Within r2SCAN, TiCoSi (Pnma, orthorhombic) is found to have an average Ti Bader charge of 1.44 e, an average Co Bader charge of -0.81 e and an average Si Bader charge of -0.62 e.

In$_4$B$_2$P$_3$As$_3$ (P3m1, trigonal) was studied in PET-OMAD-S (machine-learned potential), where its enthalpy of formation equals 0.13 eV per atom.

Within r²SCAN+rVV10, Hg$_2$PaF$_7$ (Cc, monoclinic) is found to have a hull distance of 0.0 meV/atom, a cohesive energy of 4.44 eV per atom, a ρ$_{calc}$ of 8.19 g/cm3 and a formation energy with SOC of -2.991 eV per atom.

Holes in LaInTeO6 (P-31c) was studied in HSE06 + spin-orbit coupling (remark: The holes are so heavy that they may hop rather than move in bands, which the calculation assumes), where its thermopower at room temperature for a doping level of 1e+18 cm⁻³ equals 781 uV/K, its thermopower at room temperature for a doping level of 1e+19 cm⁻³ equals 583 uV/K, its thermopower at room temperature for a doping level of 1e+20 cm⁻³ equals 385 uV/K and its thermopower at room temperature for a doping level of 1e+21 cm⁻³ equals 188 uV/K.

Within r2SCAN, AgZn2WO6 (C2/m) is found to have a net magnetization of 0.00 μB per atom.

BaSrY$_2$S$_5$ (Pnma, orthorhombic) was studied in r2SCAN, where its ρ$_{calc}$ equals 3.93 g/cm3, its formation energy ΔE$_{cp}$ relative to the most competing phases equals 58 meV/atom and its cohesive energy equals 5.41 eV per atom.

Within r2SCAN, Pd$_2$VAl (P4/mmm, tetragonal) is found to have an electron occupation of the 4d subshell per palladium atom of 9.3, a Pd 4d-band center vs. E$_F$ (occupied states) of -3.95 eV, an electron occupation of the 3d subshell per vanadium atom of 3.8, a V 3d-band center vs. E$_F$ (occupied states) of -1.29 eV, an electron occupation of the 3p subshell per aluminum atom of 2.2 and an Al 3p-band center vs. E$_F$ (occupied states) of -4.42 eV.

Within r2SCAN, ZrFe$_2$P$_2$ (P$\bar{3}$m1, trigonal) is found to have a highest spin moment in any atom-centred sphere of 2.01 Bohr magnetons.

Within r2SCAN, BiRhF6 (R-3) is found to have a bulk modulus K of 26 GPa.

Ag at the Ni position (Ag$_{Ni}$) (site 1 of 2) in CaNi$_4$O$_8$ (R$\bar{3}$m, rhombohedral) (1 in 8) was studied in r2SCAN, where its average DOS within approximately ±0.4 eV of the Fermi level equals 0.277 states/eV per atom, its spin polarization ratio near the Fermi energy equals 13.61 %, its net spin magnetic moment per cell equals 2.932 Bohr magnetons and its maximum site-projected spin moment equals 1.693 Bohr magnetons.

Within r²SCAN+rVV10, the GaS/In2Se3-oct vdW heterojunction is found to have an interlayer binding energy of 12.5 meV Å⁻², an interlayer distance of 3.47 Å and an interface dipole potential step of -0.123 eV.

Ir$_2$PtGe$_4$ (C2/m, monoclinic) was studied in r2SCAN, where its Bader volume averaged over Ir sites equals 20.1 Å^3, its Bader volume averaged over Pt sites equals 20.5 Å^3 and its Bader volume averaged over Ge sites equals 16.1 Å^3.

Within r²SCAN with independent particles and G0W0's gap, beta-MgMoO4 (C2/m) (gap: G0W0, wavelength: 589, thickness: 500) is found to have a polarization anisotropy of the absorption onset of 0.21 eV, an α at λ = 589 nm of 0.00 per μm, a photovoltaic efficiency limit for an absorber thickness of 500 nm of 0.0 %, an electronic contribution to the relative permittivity at the independent-particle level of 3.34 and an Abbe coefficient of 47.5.

Within r2SCAN, gadolinium bromotungstate (P$\bar{1}$, triclinic) is found to have an effective mass of electrons of 3.30 mₑ.

Migration of the Ar interstitial in wurtzite zinc(II) oxide (net charge 0) was studied in RPA+ on r²SCAN's orbitals (remark: this method missed its lab check), where its migration energy within the (0 0 1) plane equals 0.74 eV.

Within r2SCAN, CaRh$_2$Ga$_2$ (P4/nmm, tetragonal) is found to have a DOS at the Fermi level of 0.33 per eV per atom.

Within HSE06, Na$_3$Li$_5$Br$_8$ (R$\bar{3}$m, rhombohedral) is found to have a calculated lowest direct bandgap of 5.79 eV, a bandgap calculated with spin–orbit coupling (SOC) of 5.61 eV and a calculated direct gap E$_g$,dir with spin-orbit coupling included of 5.61 eV.

Within HSE06, AgAuTeS$_3$ (P2$_1$/m, monoclinic) is found to have an ion-clamped dielectric constant of 9.32, an index of refraction of 3.05, a birefringence Δn of 0.683, a below-bandgap Fresnel reflectance of 0.256 and an electronic polarizability volume of 24.6 Å³ per formula unit.

HgZnTe2 (P63mc) was studied in LDA, where its enthalpy of formation equals -0.26 eV per atom.

Measurements on TaB2 (P6/mmm) find a = 3.078, c = 3.265 Å (AlB2 type). AlB2-type tantalum diboride (P6/mmm, hexagonal) was studied in vdW-DF3-opt2, where its unit cell dimension a equals 3.090 Å and its c-axis length equals 3.315 Å.

Experimentally, In2Se3 (phase not stated) has an electron mass of 0.24 m_e. Within r²SCAN+rVV10, γ-In2Se3 (P61) is found to have an in-plane (ab) electron effective mass of 0.15 mₑ and a c-axis electron effective mass of 0.18 mₑ.

Within r2SCAN, potassium trifluorostannate(II) (P$\bar{1}$, triclinic) is found to have an electron effective mass along a direction 11° from [100] of 1.7 mₑ, an effective electron mass along a direction 12° from [010] of 2.9 mₑ and an electron effective mass along a direction 11° from the reciprocal axis c* of 21 mₑ.

ZrTiS$_4$ (P2/m, monoclinic) was studied in r²SCAN+rVV10, where its in-plane effective electron mass m*$_e$,∥ equals 0.58 mₑ, its electron density-of-states effective mass equals 0.97 mₑ, its N$_C$ (300 K) equals 2.4e+19 per cm³, its CB1–CB2 separation equals 0.15 eV, its hole effective mass m$_h$* equals 0.67 mₑ and its hole eff. mass (in-plane) equals 2.5 mₑ.

Within r²SCAN+rVV10, a Ba$_3$W$_2$O$_9$(01$\bar{1}$2)/BaSnO$_3$(110) junction is found to have a work of separation per unit area of 1.19 J m-2, a shortest interatomic distance across the interface of 2.20 Å and an interfacial dipole energy of -0.448 eV.